DFT results

| compound | space group | case | theory | remark | result |
|---|---|---|---|---|---|
| Tl2BaSnTe4 | I-42m | - | r2SCAN+rVV10 | - | valence-band hole effective mass within the ab plane 0.31 mₑ; m_h* along c 2.4 mₑ |
| Ba3GaS4Cl | Pnma | - | r2SCAN+rVV10 | - | ΔE_f -2.20 eV/atom |
| linzhiite (iron disilicide) | - | Zr-on-Fe substitution (Zr_Fe), 1-in-8 replacement | PBEsol+SOC | - | density of states within about 0.4 eV of the Fermi energy 0.525 states/eV per atom; net spin magnetisation per cell 2.673 μB; largest local spin magnetic moment μ_spin 0.415 μB; largest absolute orbital contribution to an atom's magnetic moment 0.006 μB |
| ScNiRhPd | Pmmm | - | r2SCAN | - | free-carrier plasma frequency 4.92 eV; v_F,rms 4.49 ×10⁵ m/s; interconnect figure of merit ρλ 9.92 ×10⁻¹⁶ Ω m²; minimum unscreened plasma frequency 4.73 eV; highest plasma frequency ω_p in any direction 5.12 eV; best-axis ρλ 9.22 ×10⁻¹⁶ Ω m² |
| Ba2Cu2O5 | Pna21 | - | r2SCAN+SOC | The undoped crystal's own electrons and holes change the coefficient by 10 μV/K or more up to 10¹⁹ per cm³ at 900 K, and the second set's often at heavier doping and lower temperature too. Those values, of which some even have their sign reversed, hang on the gap, and on giving electrons and holes the same relaxation time. r2SCAN usually makes a gap too narrow; The holes are so heavy that they may hop rather than move in bands, which the calculation assumes | Seebeck coefficient α at 900 K without doping -466 μV K⁻¹ |
| La2ZnSnS5 | Cmc21 | electrons | r2SCAN+SOC | The undoped crystal's own electrons and holes change the coefficient by 10 μV/K or more up to 10¹⁹ per cm³ at 900 K, and the second set's often at heavier doping and lower temperature too. Those values hang on the gap, and on giving electrons and holes the same relaxation time. r2SCAN usually makes a gap too narrow. HSE06 gives these bands a gap of 1.09 eV | thermoelectric power at 900 K and a carrier density of 1e+18 cm⁻³ -220 μV K⁻¹; thermoelectric power at 900 K and a carrier density of 1e+19 cm⁻³ -420 μV K⁻¹; thermoelectric power at 900 K and a carrier density of 1e+20 cm⁻³ -247 μV K⁻¹; thermoelectric power at 900 K and a carrier density of 1e+21 cm⁻³ -70 μV K⁻¹ |
| Ir2HfAl | I4/mmm | - | r2SCAN | - | magnitude of C_Q(Al) 1.41 MHz; highest ν_NQR(Al) 0.423 MHz |
| SrPtTeO6 | P312 | - | r2SCAN | without LO-TO splitting | ω_max(Γ) 676 cm-1 |
| Li4InAsO6 | C2 | Mg-on-In substitution (Mg_In) | r2SCAN with HSE06 band edges | further charges may be stable | emission linewidth at room temperature for electron capture by the 0 charge state 0.76 eV |
| Zn2Fe3CrO8 | R-3m | - | r2SCAN+U | - | incompressibility 188 GPa |
| TlPaNpO6 | Imma | - | r2SCAN | - | Np-projected spin moment magnitude from a calculation with spin-orbit coupling 0.95 μB |
| TiSn3S5Se3 | R3m | constrained to the ZrSn3S5Se3 lattice | HSE06 | - | calculated band gap E_g 0.92 eV |